DFT results

We ran PET-OMAD-S (machine-learned potential) on AuTi3 (P4/mmm, no. 123) and found that its cell volume V (Z = 1) is 65.86 Å³.
When Nb2HgO6 (Pbcn, no. 60) is calculated with DFT-r2SCAN, the unit cell volume (36 atoms) is 460.8 Å³ and the volume per atom is 12.80 Å³.
We ran DFT-PBEsol on Zn3MgS2Se2 (P3m1, no. 156) and found that its unit cell volume is 172.8 Å³ and its number of formula units Z is 1.
We ran r²SCAN+rVV10 on RhHg2AgF8 (P2/m, no. 10) and found that its cell volume is 162.2 Å³ and its number of atoms in the cell is 12.
When Hf2LuKO6 (Pmm2, no. 25) is calculated with DFT-PBEsol, the unit cell volume is 135.2 Å³ and the number of atoms in the cell is 10.
When Cd2PtY3 (P-3m1, no. 164) is calculated with vdW-DF, the unit-cell volume is 147.9 Å³ and the number of atoms in the cell is 6.
When CuCd3Ti8 (C2/m, no. 12) is calculated with DFT-PBEsol, the volume of the conventional unit cell is 406.3 Å³ and the number of formula units Z is 2.
We ran DFT-PBEsol on Lu4SeS3 (Cmmm) and found that its cell volume V is 311.0 Å³ and its number of formula units Z is 2.
We ran DFT-r2SCAN on BiIn4 (P-3m1, no. 164) and found that its unit-cell volume (Z = 1) is 139.7 Å³.
We ran DFT-r2SCAN on Ti3YBa2O8 (P4/mmm, no. 123) and found that its volume of the conventional unit cell is 179.5 Å³, its number of formula units Z is 1 and its volume per atom is 12.82 Å³.
We ran PET-MAD-S 1.6 (machine-learned potential) on ZnAgLa2 (Pm, no. 6) (remark: doubtful: it relaxed to a cell whose proportions differ from the given one's by over 8%) and found that its conventional cell volume is 111.2 Å³, its number of atoms in the cell is 4 and its volume per atom is 27.80 Å³.
We ran r²SCAN+rVV10 on Sn6Sb2AsTe3 (C2/m, no. 12) and found that its volume of the conventional unit cell (24 atoms) is 691.9 Å³ and its volume per atom is 28.83 Å³.